Calculated properties

compound & space group & theory & result & lab value \\
\hline
FeSi-type chromium monosilicide & - & r²SCAN & mean linear CTE at 300 K 9.4 ppm/K; average linear CTE (300–1000 K) 10.3 ppm/K; mean linear CTE at 300 K (full QHA) 9.8 ppm/K; electronic thermal expansion coefficient α$_{el}$ -0.2 ppm/K; mean Gruneisen coefficient γ(300 K) 1.47; rate of pressure rise with temperature at constant volume at 300 K 4.3 MPa/K & linear thermal expansion coefficient = 11.3 10⁻⁶/K (293 to 1043 K) \\
jimboite (manganese orthoborate) & - & r²SCAN+U & mean linear CTE at 300 K 8.9 ppm/K; average linear CTE (300–1000 K) 10.2 ppm/K; mean linear CTE at 300 K (full QHA) 9.3 ppm/K; mean Gruneisen coefficient γ(300 K) 1.28; rate of pressure rise with temperature at constant volume at 300 K 3.4 MPa/K; volumetric expansion from zero-point vibrations relative to the static lattice 0.79 % of volume & - \\
hexagonal Ru$_3$Co & P-6m2 & r²SCAN & mean linear CTE at 300 K 8.5 ppm/K; average linear CTE (300–1000 K) 9.1 ppm/K; mean linear CTE at 300 K (full QHA) 9.0 ppm/K; electronic thermal expansion coefficient α$_{el}$ 0.1 ppm/K; mean Gruneisen coefficient γ(300 K) 2.39; rate of pressure rise with temperature at constant volume at 300 K 7.3 MPa/K & - \\
Co3NiSi8 & Pm-3m & r²SCAN & mean linear CTE at 300 K 8.1 ppm/K; average linear CTE (300–1000 K) 9.3 ppm/K; mean linear CTE at 300 K (full QHA) 8.4 ppm/K; mean Gruneisen coefficient γ(300 K) 1.66; rate of pressure rise with temperature at constant volume at 300 K 4.6 MPa/K; volumetric expansion from zero-point vibrations relative to the static lattice 0.64 % of volume & - \\
B1 magnesium selenide & - & r²SCAN & mean linear CTE at 300 K 17.4 ppm/K; average linear CTE (300–1000 K) 18.1 ppm/K; mean linear CTE at 300 K (full QHA) 19.2 ppm/K; mean Gruneisen coefficient γ(300 K) 1.78; rate of pressure rise with temperature at constant volume at 300 K 3.4 MPa/K; volumetric expansion from zero-point vibrations relative to the static lattice 0.69 % of volume & - \\
Zn8TeSe7 & F-43m & r²SCAN & mean linear CTE at 300 K 8.3 ppm/K; average linear CTE (300–1000 K) 8.8 ppm/K; mean linear CTE at 300 K (full QHA) 8.6 ppm/K; mean Gruneisen coefficient γ(300 K) 0.92; rate of pressure rise with temperature at constant volume at 300 K 1.5 MPa/K; volumetric expansion from zero-point vibrations relative to the static lattice 0.40 % of volume & - \\
trigonal Al$_4$HfC$_4$ & P-3m1 & r²SCAN & mean linear CTE at 300 K 5.8 ppm/K; average linear CTE (300–1000 K) 7.5 ppm/K; mean linear CTE at 300 K (full QHA) 6.0 ppm/K; mean Gruneisen coefficient γ(300 K) 1.32; rate of pressure rise with temperature at constant volume at 300 K 3.2 MPa/K; volumetric expansion from zero-point vibrations relative to the static lattice 0.80 % of volume & - \\
orthorhombic NiMnSi & - & r²SCAN & mean linear CTE at 300 K 11.8 ppm/K; average linear CTE (300–1000 K) 13.1 ppm/K; mean linear CTE at 300 K (full QHA) 12.6 ppm/K; electronic thermal expansion coefficient α$_{el}$ 0.2 ppm/K; mean Gruneisen coefficient γ(300 K) 1.71; rate of pressure rise with temperature at constant volume at 300 K 5.2 MPa/K & - \\
cubic bismuth orthogermanate (Bi$_4$Ge$_3$O$_{12}$) & I-43d & r²SCAN & mean linear CTE at 300 K 7.1 ppm/K; average linear CTE (300–1000 K) 8.1 ppm/K; mean linear CTE at 300 K (full QHA) 7.4 ppm/K; mean Gruneisen coefficient γ(300 K) 0.57; rate of pressure rise with temperature at constant volume at 300 K 1.2 MPa/K; volumetric expansion from zero-point vibrations relative to the static lattice 0.51 % of volume & linear thermal expansion coefficient = 7.15 10⁻⁶/K (eulytine, single crystal), Grüneisen parameter = 1.18 (298 K) \\